DFT results

| formula | space group | system | functional | remark | result |
|---|---|---|---|---|---|
| monoclinic HfO2 | P21/c | Si on Hf's site next to W on Hf's site | HSE06 | - | magnetic moment (q = -4) 2 μ_B |
| alpha-quartz SiO2 | P3221 | C on O's site next to Mg on Si's site | HSE06 | C_O–Mg_Si(+1) may not be converged | magnetic moment (q = +1) 1 μ_B |